First-principles data

AgScS<sub>2</sub> [C2/m] was studied in r²SCAN, where its E(VB) − E(VB−1) equals 0.49 eV. Within r2SCAN+rVV10, Zr<sub>2</sub>N<sub>2</sub>S(0001) (P6<sub>3</sub>/mmc)/InSe(0001) (P-6m2) is found to have an interfacial work of separation of 0.280 J m⁻², a shortest film–substrate distance of 3.34 Å and a potential step due to the interface dipole of 0.00485 eV. Within r2SCAN + spin-orbit coupling, holes in AgBi4F13 [I-4] (remark: The holes are so heavy that they may hop rather than move in bands, which the calculation assumes) is found to have a thermopower S with 1e+18 carriers/cm³ at 600 K of 811 uV/K, a thermopower S with 1e+19 carriers/cm³ at 600 K of 612 uV/K, a thermopower S with 1e+20 carriers/cm³ at 600 K of 414 uV/K and a thermopower S with 1e+21 carriers/cm³ at 600 K of 210 uV/K. Cs<sub>2</sub>KNa<sub>3</sub>H<sub>4</sub>F<sub>2</sub> [C2] was studied in GGA-PBEsol, where its bulk modulus K equals 20 GPa. Within r²SCAN, LaPd<sub>2</sub>Ag<sub>3</sub> [P6/mmm] is found to have a hyperbolic bandwidth of 0.00 eV and a mean interband ε″ (800–2500 nm) of 47. Ba<sub>4</sub>Hf<sub>2</sub>TaO<sub>10</sub> [I4/mmm] was studied in r²SCAN (remark: the magnetic order is undecided), where its Fermi-level spin polarization magnitude equals 10 % and its min(E<sub>non</sub>-FM) − E<sub>FM</sub> equals -1 meV per magnetic atom. Within r²SCAN, Sc<sub>3</sub>Rh<sub>4</sub>Ga<sub>2</sub> [P-3m1] is found to have a ρλ along the worst axis of 29.0 ×10⁻¹⁶ Ω m². Within r²SCAN, LaPtCu<sub>4</sub> [P-6m2] is found to have a volume of 16.2 Å^3/atom.